Calculated properties

| Crystal | Space group | Theory | Result |
|---|---|---|---|
| O1 Sc6 | P3̄1m, no. 162 | SevenNet-l3i5 (machine-learned potential) | unit cell volume 142.0 Å³; number of atoms in the cell 7; volume per atom 20.29 Å³ |
| Al1 Ga3 O6 | Cm, no. 8 | PBEsol | unit cell volume 204.7 Å³; number of formula units Z 2 |
| thallium iodate (TlIO₃) | R3m, no. 160 | r2SCAN | unit cell volume (hexagonal axes) 278.4 Å³; number of formula units Z 3 |
| C2 Hf4 S1 Si1 | P6̄m2, no. 187 | r2SCAN | unit cell volume (8 atoms) 121.4 Å³ |
| C2Cl6Br5SeTa | Cmc21 | PET-MAD-S 1.6+D3(BJ) (machine-learned potential) | unit cell volume (Z = 4) 1768 Å³; volume per atom 29.47 Å³ |
| In1 Na2 Pd3 | R3̄m, no. 166 | r2SCAN | unit cell volume (hexagonal axes, 18 atoms) 345.2 Å³ |
| Ti2Rh | C2/m | HISS | unit cell volume (12 atoms) 184.7 Å³ |
| Ge1 Ir1 | P2₁3, no. 198 | rMS-RPBEl | unit cell volume (8 atoms) 115.4 Å³; volume per atom 14.42 Å³ |
| Mo3 Ta1 W1 | Cm, no. 8 | EAM (force field) | unit cell volume (10 atoms) 161.1 Å³ |
| B2 Ru2 Th1 | Fddd, no. 70 | PBEsol | unit cell volume (Z = 8) 582.0 Å³ |
| Br7 Nb3 S1 | P3m1, no. 156 | r²SCAN+rVV10 | unit cell volume 277.0 Å³; number of atoms in the cell 11 |
| Ni3HgAl2 | P4/mmm | PBEsol | unit cell volume (6 atoms) 76.81 Å³ |
| BiTe | F-43m | GFN1-xTB (tight binding) | unit cell volume 364.3 Å³; number of atoms in the cell 8 |
| 2H-germanium carbide | - | PBEsol | unit cell volume (4 atoms) 47.47 Å³ |
| Cu1 O2 Zn1 | C2, no. 5 | r²SCAN+U | unit cell volume (Z = 4) 157.3 Å³ |
| Lu3 Pb7 | Cmmm, no. 65 | HSE06 | unit cell volume 556.8 Å³; number of formula units Z 2 |
| alpha-cristobalite SiO2 | P41212 | PBEsol+U | unit cell volume 177.0 Å³; number of formula units Z 4 |
| K₄(CO₃)₂·3H₂O | C2/c, no. 15 | r²SCAN+rVV10 | unit cell volume 964.3 Å³; number of atoms in the cell 84 |
| Sr2VO4 | I4/mmm | r²SCAN+U | unit cell volume (Z = 4) 370.2 Å³ |
| Al1 Mg16 Sr2 | R3m, no. 160 | r2SCAN | unit cell volume (hexagonal axes) 1440 Å³; number of atoms in the cell 57 |
| ordered Cs₀.₅K₀.₅NaSe | P4̄m2, no. 115 | r²SCAN+D3(BJ) | unit cell volume (6 atoms) 212.2 Å³ |
| Au1 In1 Mg1 Se2 | P3̄m1, no. 164 | r²SCAN+rVV10 | unit cell volume 465.2 Å³; number of formula units Z 4 |
| ordered Sn₀.₅Si₀.₂₅Ge₀.₂₅O₂ | P1, no. 1 | r2SCAN | unit cell volume 217.4 Å³; number of atoms in the cell 12 |
| Bi1 Li1 Sr1 | P6₃/mmc, no. 194 | r2SCAN | unit cell volume (6 atoms) 177.7 Å³ |